DFT results

PBEsol run on Rb2Pt in Fm-3m, no. 225 finished: computed band gap = 1.52 eV
r2SCAN run on Ca3Ru2Ga9 in Immm, no. 71 finished: plasma frequency = 3.24 eV, rms Fermi velocity = 3.73 ×10⁵ m/s, resistivity times mean free path = 19.0 ×10⁻¹⁶ Ω m², lowest plasma frequency = 2.52 eV, highest plasma frequency = 4.04 eV, resistivity times mean free path along best axis = 13.6 ×10⁻¹⁶ Ω m²
r2SCAN run on Ti3Co4Sn in P4/mmm, no. 123 finished: mean Bader basin volume (Ti) = 9.8 Å³, mean Bader basin volume (Co) = 15.5 Å³, mean Bader basin volume (Sn) = 18.2 Å³
r2SCAN with HSE06 band edges run on Cd2SiAs4 in Pnma, no. 62, vacancy on the arsenic sublattice (VAs), site 4c at 0.1 0.25 0.96, in the growth that favours it most (remark: further charges may be stable) finished: formation energy with Fermi level at valence band top (charge +1) = 2.14 eV, formation energy with Fermi level at valence band top (charge 0) = 2.24 eV, formation energy with Fermi level at valence band top (charge -1) = 2.49 eV, formation energy with Fermi level at valence band top (charge -2) = 2.98 eV, formation energy with Fermi level at valence band top (charge -3) = 3.69 eV
r2SCAN run on YCu2O4 in C2/c, no. 15, neutral vacancy on the oxygen sublattice (VO), site 8f at 0.21 0.42 0.1, O-rich finished: unrelaxed formation energy = 3.16 eV, change of net moment = 0.0 μB
PBEsol run on Nb2GaSn3 in Fdd2, no. 43 finished: volume = 21.2 Å³/atom
r2SCAN+SOC run on PbFCl-type calcium hydride bromide, hole transport finished: highest power factor over relaxation time (300 K) = 7.2 ×10¹⁰ W/(m K² s), highest power factor over relaxation time (600 K) = 29 ×10¹⁰ W/(m K² s), highest power factor over relaxation time (900 K) = 50 ×10¹⁰ W/(m K² s)
r2SCAN with HSE06 band edges run on MgScGaO4 in Imma, Mg vacancy (remark: further charges may be stable) finished: zero phonon line (electron capture at charge -1) = 2.79 eV, relaxation energy (electron capture at charge -1) = 1.19 eV, mean phonon energy (electron capture at charge -1) = 56 meV, lower bound on the Huang Rhys factor (electron capture at charge -1) = 21.0, classical barrier to nonradiative capture (electron capture at charge -1) = 0.54 eV, emission peak if radiative (electron capture at charge -1) = 1.61 eV
r2SCAN and r2SCAN+rVV10 run on SrLaCuSe2S in Cmcm finished: electronic permittivity = 6.60, ionic permittivity = 7.56, refractive index = 2.57, birefringence = 0.149, reflectance below the gap = 0.193, electronic polarisability = 23.1 Å³ per formula unit
MS2 run on Sc2RuCo in Fm-3m finished: formation energy = -0.47 eV/atom
r2SCAN run on Lu2ZrO5 in C2/m, no. 12 finished: shear modulus = 65 GPa, Young's modulus = 170 GPa
r2SCAN run on SrMnIrSi2 in I-4m2, no. 119 finished: unscreened plasma energy of free electrons = 3.58 eV, least unscreened plasma energy over polarisations = 3.44 eV, lowest plasmon = 16.10 eV, sunlight absorbed by an opaque piece = 51 %, daylight through a 10 nm film = 29 %, width of hyperbolic range = 0.00 eV
r2SCAN+rVV10 and r2SCAN run on Ba2BiInS5 in Cmc2_1, no. 36 finished: largest longitudinal e = 0.34 C/m², largest longitudinal d = 6.4 pC/N, largest shear d = 13.1 pC/N, size of hydrostatic d = 2.7 pC/N, largest longitudinal g = 49.5 mV m/N, largest thickness coupling k2 = 0.6 %
r2SCAN run on FeNbF6 in Fm-3m, no. 225, at 6 GPa finished: lattice constant a = 7.851 Å, density = 3.607 g/cm³, mean distance to the nearest neighbour = 1.960 Å, shortest distance from Fe to its first shell of neighbours = 1.960 Å, longest distance from Fe to its first shell of neighbours = 1.960 Å, change in volume = -5.284 %
r2SCAN+D3(BJ) run on Ag6As2O6SeS in R3, no. 146 finished: volume = 17.0 Å³/atom
r2SCAN run on CaZr2Ir2 in I4/mmm, no. 139 finished: volume = 22.4 Å³/atom
HSE06+SOC run on Zr2TiPd4Sb4 in I-42m, holes finished: Seebeck coefficient at 300 K (doping 1e+18 per cm³) = 533 μV/K, Seebeck coefficient at 300 K (doping 1e+19 per cm³) = 335 μV/K, Seebeck coefficient at 300 K (doping 1e+20 per cm³) = 142 μV/K, Seebeck coefficient at 300 K (doping 1e+21 per cm³) = 56 μV/K
r2SCAN run on ScNb2Pt6Ni3 in C2/m, no. 12 finished: density of states within about 0.4 eV of the Fermi level = 0.749 states/eV per atom, highest zone-centre vibration of the computed cell = 269.2 cm⁻¹, energy of mixing from ScPt2Ni and NbPt2Ni in the P4/mmm structure = -51.48 meV/atom
r2SCAN+rVV10 run on PdSe2 (palladium diselenide) in R-3m, no. 166 finished: resistivity times mean free path along worst axis = 36.9 ×10⁻¹⁶ Ω m²
r2SCAN run on YAu6Ga2 in C2/m, no. 12 finished: nearest neighbours (Ga–Ga) = 2.52 Å, nearest neighbours (Au–Ga) = 2.59 Å, nearest neighbours (Y–Au) = 3.06 Å
r2SCAN+U run on CsPuTaO6 in Imma finished: energy above hull = 74 meV/atom, density = 7.04 g/cm³
HSE06+SOC run on NbSe2Br2 in C2/m, no. 12 finished: undoped Seebeck coefficient (900 K) = -526 μV/K
r2SCAN+rVV10 run on Ag3IrI2Cl6 in C2/m finished: nearest neighbours (Ir–Cl) = 2.31 Å, nearest neighbours (Ag–I) = 2.75 Å, nearest neighbours (Ag–Cl) = 2.76 Å
r2SCAN run on La2Pt4Al3Sn in P-4m2, no. 115 finished: formation energy = -1.15 eV/atom
HSE06 run on RuW2Te4 in P1 finished: computed least direct gap = 0.79 eV, computed band gap with spin-orbit coupling = 0.32 eV, computed least direct gap with spin-orbit coupling = 0.58 eV
r2SCAN+rVV10 run on C2/m NbSb2(20-1) on P4/nmm CuMnAs(001) finished: work of separation = 2.27 J/m², shortest distance across = 2.52 Å, contact potential = 0.09 eV
r2SCAN run on BiAlOsO6 in P312, no. 149 finished: field gradient Vzz (Bi) = -13.8 ×10²¹ V/m², field gradient's asymmetry (Bi) = 0.57, quadrupole coupling size (Bi) = 141 MHz, highest NQR line (Bi) = 22.9 MHz, field gradient Vzz (Al) = 0.20 ×10²¹ V/m², field gradient's asymmetry (Al) = 0.77
r2SCAN+rVV10 run on BaBe2SnCl8 in R-3 finished: computed least direct gap with spin-orbit coupling = 3.96 eV
r2SCAN+rVV10 run on HgGeTe2 in R-3m, no. 166 finished: bulk modulus = 57 GPa
HSE06+D3 run on PbO (lead monoxide) in P4/nmm, no. 129 finished: static dielectric constant = 16.3 [measured: static permittivity = 25.9 (tetragonal)]
r2SCAN+rVV10 run on Bi3PoCl7 in P3m1, no. 156 finished: mean Bader basin volume (Bi) = 22.4 Å³, mean Bader basin volume (Po) = 44.1 Å³, mean Bader basin volume (Cl) = 34.4 Å³
TPSS run on Ga6P2AsSb3 in P3m1, no. 156, silicon at the antimony position (SiSb) (site 2 of 3), 1 in 9 (remark: doubtful: it includes the strain energy of another functional's geometry) finished: substitution energy = 0.30 eV